{"compound": "SnNi6Te2", "space_group": "I4mm", "method": "DFT (PBEsol)", "cell volume [Å³]": 266.1, "number of formula units Z": 2}
{"compound": "Cu3Y3Cd2Mg", "space_group": "Amm2", "method": "OFR2", "cell volume V (18 atoms) [Å³]": 365.7, "volume per atom [Å³]": 20.32}
{"compound": "Ga5AlN6", "space_group": "R3", "method": "DFT (PBEsol)", "conventional cell volume (hexagonal axes) [Å³]": 403.5, "number of atoms in the cell": 36}
{"compound": "NbSeOF7", "space_group": "P1", "method": "r2SCAN+D4", "unit cell volume (10 atoms) [Å³]": 151.0, "volume per atom [Å³]": 15.10}
{"compound": "La2Ag3Zn", "space_group": "Cm", "method": "vdW-DF2", "remark": "doubtful", "volume of the conventional unit cell (12 atoms) [Å³]": 324.3}
{"compound": "Rh15Mn16LaSi16", "space_group": "Cm", "method": "r2SCAN meta-GGA", "cell volume (Z = 2) [Å³]": 1381}
{"compound": "Al3GaAs4", "space_group": "Pmm2", "method": "vdW-DF2", "unit cell volume [Å³]": 200.7, "number of formula units Z": 1}
{"compound": "Ir2CaSrO6", "space_group": "Amm2", "method": "DFT (PBE)", "unit cell volume [Å³]": 242.0, "number of formula units Z": 2, "volume per atom [Å³]": 12.10}
{"compound": "AlTiNbC", "space_group": "P-6m2", "method": "PET-OMAD-S (machine-learned potential)", "cell volume V [Å³]": 222.7, "number of formula units Z": 4}
{"compound": "Pb2Ca2Te3S", "space_group": "I4/mmm", "method": "r2SCAN meta-GGA", "unit-cell volume [Å³]": 510.3, "number of formula units Z": 2}
{"compound": "ZrTl4Te4", "space_group": "C2/m", "method": "MACE-MPA-0 (machine-learned potential)", "remark": "doubtful: it relaxed to a cell whose proportions differ from the given one's by over 8%", "volume of the unit cell [Å³]": 654.9, "number of atoms in the cell": 18}
{"compound": "Si3Ge2Sn", "space_group": "P3m1", "method": "DFT-LDA", "volume of the conventional unit cell (Z = 2) [Å³]": 274.2, "volume per atom [Å³]": 22.85}
{"compound": "Hf3SnO8", "space_group": "P-4m2", "method": "r2SCAN meta-GGA", "conventional cell volume (12 atoms) [Å³]": 133.1}
{"compound": "AlCuIrMg", "space_group": "F-43m", "method": "r2SCAN meta-GGA", "volume of the unit cell [Å³]": 222.4, "number of atoms in the cell": 16}
{"compound": "Rh4HoSi2", "space_group": "Pnma", "method": "r2SCAN meta-GGA", "cell volume V [Å³]": 410.8, "number of atoms in the cell": 28}
{"compound": "gray selenium (Se)", "method": "MACE-MPA-0+D3(BJ) (machine-learned potential)", "remark": "doubtful: it relaxed to a cell whose proportions differ from the given one's by over 8%", "conventional cell volume (3 atoms) [Å³]": 86.16}
{"compound": "Sn4In4SbAs3", "space_group": "P-43m", "method": "PET-OMAD-S (machine-learned potential)", "unit cell volume [Å³]": 344.0, "number of formula units Z": 1, "volume per atom [Å³]": 28.67}
{"compound": "PtIrCsGe3", "space_group": "P3m1", "method": "r2SCAN+rVV10", "unit cell volume [Å³]": 136.0, "number of atoms in the cell": 6}
{"compound": "IrScSb", "space_group": "Pnma", "method": "r2SCAN meta-GGA", "unit cell volume (12 atoms) [Å³]": 232.6}
{"compound": "La2Bi", "space_group": "I4/mmm", "method": "HSE06 hybrid DFT", "volume of the conventional unit cell [Å³]": 409.6, "number of atoms in the cell": 12}
{"compound": "Ac2CeTl3Te6", "space_group": "C2/m", "method": "r2SCAN+rVV10", "cell volume V [Å³]": 929.0, "number of atoms in the cell": 24, "volume per atom [Å³]": 38.71}
{"compound": "Ag2PtCl6", "space_group": "R-3", "method": "r2SCAN+rVV10", "conventional cell volume (hexagonal axes, Z = 3) [Å³]": 597.5}
{"compound": "RuNi", "space_group": "P4/mmm", "method": "r2SCAN meta-GGA", "unit-cell volume [Å³]": 24.16, "number of atoms in the cell": 2}
{"compound": "Al3Ta5", "space_group": "I4/mcm", "method": "PET-MAD-S 1.6 (machine-learned potential)", "cell volume (Z = 4) [Å³]": 540.2, "volume per atom [Å³]": 16.88}
{"compound": "Pt7V", "space_group": "Fm-3m", "method": "r2SCAN meta-GGA", "unit-cell volume [Å³]": 485.1, "number of formula units Z": 4}
{"compound": "LaGd7Ga8O24", "space_group": "Cm", "method": "r2SCAN meta-GGA", "cell volume V (80 atoms) [Å³]": 904.8}
{"compound": "Sc2GaN3", "space_group": "P21/m", "method": "DFT (PBEsol)", "cell volume V [Å³]": 127.7, "number of formula units Z": 2}
{"compound": "Nb4InO6", "space_group": "P4/mmm", "method": "r2SCAN meta-GGA", "cell volume [Å³]": 144.2, "number of formula units Z": 1}
{"compound": "Bi5MgLa3", "space_group": "P63/mcm", "method": "r2SCAN+rVV10", "cell volume V [Å³]": 544.3, "number of formula units Z": 2, "volume per atom [Å³]": 30.24}
{"compound": "B-Ta2O5", "space_group": "C2/c", "method": "MACE-MPA-0 (machine-learned potential)", "unit-cell volume (Z = 4) [Å³]": 346.3, "volume per atom [Å³]": 12.37}
{"compound": "KRb3H4", "space_group": "Cmmm", "method": "r2SCAN+D3(BJ)", "cell volume V [Å³]": 403.9, "number of formula units Z": 2}
{"compound": "monoclinic Cu2SiS3", "method": "DFT (PBEsol)", "unit cell volume (Z = 4) [Å³]": 410.0}